HSEsol run on Ga16PtSr7Te16Se16 in P2 finished: density = 5.35 g/cm³, energy above competing phases = 50 meV/atom
HSE run on MoSrF6 in P312, neutral Li_{i}, 24-atom cell, from the pure elements (remark: doubtful: it includes the strain energy of another functional's geometry) finished: formation energy = -2.46 eV